trigonal Bi2Sn2Te2S3 [No. 164]; r²SCAN+rVV10; me* in the ab plane 0.14 m_e; electron effective mass along the c axis 0.16 m_e
triclinic KNpH2F8 [No. 2]; r²SCAN+rVV10; electron effective mass at 9° from the normal to the ac plane 47 m_e
SrZnAsCl [R-3m]; r²SCAN+rVV10; me* in the ab plane 0.10 m_e
tetragonal ErBi2O4Br [No. 123]; r²SCAN; me* in the ab plane 0.22 m_e; electron effective mass along the c axis 0.46 m_e
monoclinic Na2UHfN4 [No. 10]; r²SCAN; effective mass of electrons along the crystallographic b axis 1.4 m_e; electron mass 12° off the a-axis 2.9 m_e; effective electron mass at 12° to the ab-plane normal 9.4 m_e
hexagonal Ba3Mn2HfO9 [No. 194]; r²SCAN+U; me* in the ab plane 44 m_e; electron effective mass along the c axis 29 m_e
triclinic LiGeSe2 [No. 2]; r²SCAN; electron effective mass me* at 13° to [01−1] 0.24 m_e; electron mass 4° off the a-axis 0.39 m_e; electron effective mass me* at 4° to [1−1−1] 1.3 m_e
Cs2SnI2Cl4 [I4/mmm]; r²SCAN+rVV10; me* in the ab plane 0.58 m_e; electron effective mass along the c axis 0.28 m_e